Computed values

Task: estimate the SevenNet-0+D3(BJ) (machine-learned potential) result for C26H17F2NO4 (space group P-1) (remark: doubtful: the cell isn't fully relaxed).
Answer: unit cell volume (100 atoms) 944.4 Å³

Task: estimate the r2SCAN result for SnPbSi2P2As2 (space group Cm).
Answer: unit cell volume 637.9 Å³ and number of atoms in the cell 32

Q: What does PET-OMAD-S (machine-learned potential) give for ScAlN2 (space group Cm)?
A: The cell volume is 289.6 Å³ and the number of formula units Z is 6.

Task: estimate the r2SCAN result for LiCa3ErO5 (space group C2).
Answer: unit-cell volume (Z = 4) 522.4 Å³

Q: What does rev-vdW-DF2 give for ZnPb2SnO5 (space group P3m1)?
A: The unit cell volume (9 atoms) is 144.4 Å³.

Task: estimate the r2SCAN result for rhombohedral KIO3 (space group R3m).
Answer: cell volume (hexagonal axes, Z = 3) 268.2 Å³ and volume per atom 17.88 Å³

Q: What does PET-OMAD-S (machine-learned potential) give for PbZn2 (space group P63/mmc)?
A: The volume of the unit cell (12 atoms) is 235.6 Å³.

Task: estimate the PBEsol result for TiRh5 (space group Cmmm).
Answer: unit cell volume (12 atoms) 164.0 Å³

Q: What does SevenNet-0 (machine-learned potential) give for VIrCoAl (space group F-43m)?
A: The unit cell volume (16 atoms) is 211.9 Å³.

Task: estimate the SevenNet-l3i5 (machine-learned potential) result for SrCa3Sn2O8 (space group Amm2).
Answer: conventional cell volume 405.9 Å³ and number of formula units Z 2

Q: What does r2SCAN give for Nb6Zn7 (space group R-3m)?
A: The unit cell volume (hexagonal axes) is 602.1 Å³ and the number of formula units Z is 3.

Q: What does r²SCAN-L give for SrPtZnAl2 (space group I4mm)?
A: The unit-cell volume is 202.8 Å³ and the number of formula units Z is 2.

Task: estimate the r2SCAN result for LaRu2GeN (space group Cmcm).
Answer: unit cell volume (Z = 4) 325.6 Å³

Task: estimate the PET-OMAD-S (machine-learned potential) result for K8Te3Se (space group Pm-3m).
Answer: unit cell volume 506.4 Å³ and number of formula units Z 1

Q: What does r2SCAN give for Fr2Rb3F6 (space group C2/m)?
A: The unit cell volume (22 atoms) is 596.6 Å³.

Q: What does r²SCAN+rVV10 give for Rh2SbTe6 (space group R-3)?
A: The unit-cell volume (hexagonal axes) is 1420 Å³, the number of formula units Z is 6 and the volume per atom is 26.30 Å³.

Q: What does r2SCAN give for TaN (space group I41md)?
A: The conventional cell volume is 86.20 Å³ and the number of formula units Z is 4.

Q: What does PBE give for Ta5Fe3Os2Sb5 (space group Imm2)?
A: The cell volume (30 atoms) is 560.1 Å³ and the volume per atom is 18.67 Å³.

Task: estimate the r2SCAN result for Cs3OsO5 (space group Cmcm).
Answer: volume of the conventional unit cell (36 atoms) 776.2 Å³ and volume per atom 21.56 Å³

Task: estimate the PBEsol result for RbZnP (space group P63/mmc).
Answer: cell volume V 152.8 Å³, number of formula units Z 2 and volume per atom 25.46 Å³

Task: estimate the PBEsol result for pyrite-type OsS2 (space group Pa-3).
Answer: volume of the unit cell 176.4 Å³ and number of atoms in the cell 12

Q: What does PBEsol give for Nb3PbC (space group Cmcm)?
A: The unit-cell volume (Z = 4) is 331.1 Å³ and the volume per atom is 16.55 Å³.

Task: estimate the PBEsol result for Si3Ge (space group P-4m2).
Answer: volume of the conventional unit cell 82.55 Å³ and number of formula units Z 1

Q: What does r2SCAN give for ordered InAs0.5P0.5 (space group Pmc21)?
A: The cell volume V is 216.6 Å³ and the number of atoms in the cell is 8.